DFT results

MnRh₃Ga₂ in P3̄m1, #164 (FM configuration) was studied in WC, where its magnetic moment equals 0.72 μB per atom.
Within r2SCAN meta-GGA, BaCuUS₄ in P2₁/m, #11 is found to have a Ba 5d projected DOS at the Fermi level (states/eV per Ba atom) of 0.009, a Cu 3d projected DOS at the Fermi level (states/eV per Cu atom) of 0.078, a U 6d projected DOS at the Fermi level (states/eV per U atom) of 0.011, a U 5f projected DOS at the Fermi level (states/eV per U atom) of 0.48 and a S 3p projected DOS at the Fermi level (states/eV per S atom) of 0.071.
Within r2SCAN meta-GGA, Hf₂Co₂Si in Cmmm, #65 (remark: metallic, and in good metals electrons carry most of the heat) is found to have a Pugh's ductility index (B/G) of 2.05, a compressional wave velocity of 4.50 km s⁻¹, a shear-wave speed cs of 2.45 km s⁻¹, an average sound speed v_avg of 2.73 km s⁻¹, a Debye temperature (ΘD) of 326 K and a theoretical minimum κL of 0.84 W/(m·K).
MgRhAu in Cm, #8 was studied in r2SCAN meta-GGA, where its plasma frequency ωp equals 4.69 eV, its root-mean-square Fermi velocity equals 5.00 ×10⁵ m/s, its ρ·λ equals 11.9 ×10⁻¹⁶ Ω m², its plasma frequency along the direction where it is lowest equals 4.27 eV, its max. plasma freq. equals 5.29 eV and its product of bulk resistivity and mean free path (ρ0λ) along the optimal axis equals 9.66 ×10⁻¹⁶ Ω m².
Within PBEsol+DMFT, FePt2Rh in I-4m2 is found to have a highest long-lived on-site d-electron moment in the paramagnetic (PM) phase of 2.630 μ_B and a maximum equal-time d-shell moment of 2.853 μ_B.
Within DD-r2SCANH with spin-orbit coupling, Cs₂KTa(O₂)₄ in I4̄2m, #121 is found to have a calculated E_gap of 7.90 eV.
Within r2SCAN meta-GGA, gadolinium molybdate in P4̄2₁m, #113 is found to have an average Bader volume per Gd atom of 14.9 Å^3, an average Bader volume per Mo atom of 11.5 Å^3 and an average Bader volume per O atom of 17.8 Å^3.
Within r2SCAN meta-GGA, RuCuAl in Cmmm is found to have a plasma frequency ωp of 4.51 eV, a root-mean-square Fermi velocity of 4.89 ×10⁵ m/s, a ρ·λ of 13.2 ×10⁻¹⁶ Ω m², a plasma frequency along the direction where it is lowest of 3.23 eV, a max. plasma freq. of 5.85 eV and a product of bulk resistivity and mean free path (ρ0λ) along the optimal axis of 9.40 ×10⁻¹⁶ Ω m².
NH₄Y(C₂O₄)(SO₄)·H₂O in P2₁/c, #14 was studied in r2SCAN+rVV10, where its electron effective mass along [010] equals 1.8 m_0, its effective mass of conduction electrons along a direction inclined 7° to the reciprocal lattice vector a* equals 8.6 m_0 and its electron effective mass at 7° from the c axis equals 9.5 m_0.
Within r2SCAN meta-GGA, Y₂Ru₂Zn in C2/c, #15 is found to have a DOS(EF) of 0.62 per eV per atom.
Sn-119 Moessbauer spectrometry of K₂SnSb₂Se₆ in P3̄, #147 was studied in r2SCAN+rVV10, where its δ(Sn) relative to CaSnO₃ or SnO₂ equals 1.41 mm/s, its quadrupole splitting (QS) at the Sn site equals 0.09 mm/s, its Vzz at the Sn nucleus equals -1.06 ×10²¹ V/m² and its ηQ(Sn) equals 0.00.
LaRh₂B₂P in I4/mmm, #139 was studied in DFT (PBEsol), where its calculated E_gap equals 0.00 eV.
Within r2SCAN meta-GGA, Zr2Rh12Si7 in P-3 is found to have an imaginary dielectric function ε2 (interband only) at 3 eV of 12 and an imaginary dielectric function ε2 (interband only) at 5 eV of 8.8.
Within r2SCAN meta-GGA, NaYMgWO₆ in P2₁, #4 is found to have a rigidity modulus of 77.6 GPa, a modulus of elasticity of 197 GPa, a Poisson ratio of 0.27, a mass per unit volume of 6.05 g/cm^3, a bulk modulus of 141 GPa and a universal anisotropy of 0.02.
AgAu₈Ge₂ in C2/m, #12 was studied in r2SCAN meta-GGA, where its product of resistivity and electron mean free path along the least favourable axis equals 18.3 ×10⁻¹⁶ Ω m².
The (101) facet of Cu₂ZnBr₄ in I4̄2m, #121 (thickness t = 5.0 Å) was studied in HSE06 hybrid DFT, where its surface formation energy equals 0.07 J m-2.
Rb₂PbGeO₄ in Pmmn, #59 was studied in r2SCAN meta-GGA, where its calculated lowest direct bandgap equals 3.71 eV and its calculated fundamental gap including spin–orbit effects equals 3.44 eV.
Pa₂O₄Te in R3̄m, #166 was studied in r2SCAN meta-GGA, where its formation energy equals -3.30 eV/atom.
Within r2SCAN+rVV10, Bi₂WO₄(TeO₃)₂ in C2/c, #15 is found to have a formation energy of -1.60 eV/atom.
Within HSE06 hybrid DFT, C18H4CuF10N2O4 in P-1 is found to have a calculated E_gap of 3.36 eV.
Na₂SnCl₄F₂ in C2/m, #12 was studied in DFT (PBEsol), where its mean high-frequency relative permittivity equals 2.771 and its polarization-averaged long-wavelength refractive index equals 1.665.
Within DD-RSH-CAM, the Ba_{Y} defect in cubic yttrium sesquioxide (site at 0 0 0, multiplicity 8, Wyckoff letter a) (remark: further charges may be stable) is found to have an emission FWHM at 300 K for electron capture in charge state 0 of 0.70 eV.
Nb₂W₃Mo₄ in P3̄m1, #164 was studied in r2SCAN meta-GGA, where its incompressibility equals 267 GPa.
Within r2SCAN meta-GGA, HfRuRh2B in P4/mmm is found to have a product of resistivity and electron mean free path along the least favourable axis of 17.6 ×10⁻¹⁶ Ω m².
The (001) facet of Ta₉Ir₈AuGa₂Si₇ in I4̄m2, #119 was studied in r2SCAN meta-GGA (remark: may be polar), where its surface formation energy equals 2.22 J m-2.
corundum-type dititanium trioxide was studied in PBE+D3, where its formation energy equals -2.93 eV/atom. When it is measured, the formation enthalpy is -1521 kJ/mol (trigonal, 298 K).
NbV₃Mn₄ in Pmmm, #47 was studied in r2SCAN meta-GGA, where its saturation magnetisation μ_0M_s equals 0.18 T and its Fermi-level spin polarization equals 18 %.
Within r2SCAN meta-GGA, La₄Ag₃Zn in Pmm2, #25 is found to have a dNN(Ag–Zn) of 2.93 Å, a smallest silver–silver separation d_min of 2.96 Å, a dNN(La–Ag) of 3.20 Å and a dNN(La–Zn) of 3.23 Å.
Within HSE06 + SOC, holes in Sb2AsSe2 in C2/m is found to have a maximum power factor divided by relaxation time at 300 K with a Seebeck coefficient magnitude of at least 100 μV/K of 2.6 ×10¹⁰ W/(m K² s) and a maximum power factor divided by relaxation time at 600 K with a Seebeck coefficient magnitude of at least 100 μV/K of 13 ×10¹⁰ W/(m K² s).
FeNiPt in C2, #5 was studied in r2SCAN meta-GGA, where its magnetic moment equals 1.39 μB per atom.
Within vdW-DF3-opt1, the Sb_{Te} defect (4-fold site) in scandium sesquitelluride in P1̄, #2 (substituted fraction x = 1/18) (remark: doubtful: it includes the strain energy of another functional's geometry) is found to have an energy of substitution of 1.56 eV.
ScPt2Zn2Ga2 in R-3m was studied in r2SCAN meta-GGA, where its V/N equals 16.3 A^3/atom.